DFT results

formula	symmetry	case	theory	result	expt.
EuB2H8	Pbcn	-	DFT (r2SCAN)	magnitude of the B quadrupole coupling constant 0.279 MHz; highest NQR transition frequency for B 0.142 MHz	-
InGa5P6	R3	-	DFT-PBEsol	polycrystalline transverse sound velocity 3.331 km s⁻¹; elastic-constant Debye temperature T_D 399.8 K	-
Hg15Ag8EuB8Se32	P-4	-	r2SCAN+rVV10	net magnetization 0.00 μB per atom	-
α-Ta2C	-	-	PET-MAD (a learned potential that was trained on r2SCAN), at its own relaxed structure and not DFT's	E_f -0.69 eV atom⁻¹	formation enthalpy = -210 kJ/mol (298.15 K)
SrAu12	I4/mmm	-	DFT (r2SCAN)	V_zz(Sr) 0.73 ×10²¹ V/m²; asymmetry parameter of the electric field gradient at Sr 0.00; magnitude of the Sr quadrupole coupling constant 5.36 MHz; highest NQR transition frequency for Sr 0.894 MHz	-
MnBrCl2	C2/m	-	r2SCAN+U+rVV10	E_above_hull 99 meV atom⁻¹; crystal density 3.42 g cm⁻³	-
C8H7F3O6PbS	P-1	-	r2SCAN+rVV10	V_zz(Pb) -35.8 ×10²¹ V/m²; asymmetry parameter of the electric field gradient at Pb 0.28; V_zz(S) 1.34 ×10²¹ V/m²; asymmetry parameter of the electric field gradient at S 0.98; magnitude of the S quadrupole coupling constant 2.25 MHz; highest NQR transition frequency for S 1.29 MHz	-
NbNaS6	Cc	-	r2SCAN+rVV10	E_f -0.78 eV atom⁻¹	-
AlCd2AgTe4 (103) surface	I-4	-	r2SCAN+rVV10	γ_surf 0.48 J m-2	-
cubic antiperovskite BiCa3N	-	-	DFT (r2SCAN)	Fröhlich-model mass m* of valence-band holes 0.23 m₀; electron Fröhlich mass 0.26 m₀	-
ZnCuSc	P-6m2	-	DFT (r2SCAN)	CIELAB lightness 79; CIELAB red-green coordinate a* 9; b* value 7; C*_ab 12	-
In2TeSe	P-6m2	-	r2SCAN+rVV10	E_above_hull 19 meV atom⁻¹; cohesive energy E_c 3.15 eV atom⁻¹; crystal density 5.58 g cm⁻³; formation energy E_f calculated with spin–orbit coupling (SOC) -0.525 eV atom⁻¹	-
SnGe4S2Te3 (11-20) surface	R3m	4.1 Å thick film	hybrid DFT (HSE06)	surface electron affinity χ 3.73 eV	-
NbTe2	R3m	-	hybrid DFT (HSE06)	size of the largest magnetic moment inside any niobium atomic sphere 0.69 Bohr magnetons	-
MgHgO2	R-3m	-	DFT-PBEsol	lowest zone-center optical phonon frequency (negative if imaginary) 133.6 cm-1; mean electronic dielectric constant ε_∞ 5.294; directionally averaged lattice thermal conductivity κ_L at room temperature 20.92 W m⁻¹ K⁻¹; in-plane (⊥ c) lattice thermal conductivity at room temperature 17.30 W m⁻¹ K⁻¹; κ_ph ∥ c at room temperature 28.14 W m⁻¹ K⁻¹; Tr(κ_L)/3 at room temperature with zero isotopic mass variance 21.39 W m⁻¹ K⁻¹	-
InAuAgY3	I4/mmm	-	SOGGA	volume 23.4 Å^3/atom	-